[MEAM (force field)] Si5C (P3m1), at 2 GPa: lowest ω_opt(Γ) (< 0 if imaginary) = 148.8 cm^-1
[PET-OMat-S (machine-learned potential)] NbAgCo4 (F-43m): lowest ω_opt(Γ) (< 0 if imaginary) = 122.2 cm^-1
[MACE-MPA-0 (machine-learned potential)] trigonal TiMoP2 (P-3m1): lowest ω_opt(Γ) (< 0 if imaginary) = 192.7 cm^-1
[r²SCAN] NaCu2PSe4 (I-42m): lowest ω_opt(Γ) (< 0 if imaginary) = 27.55 cm^-1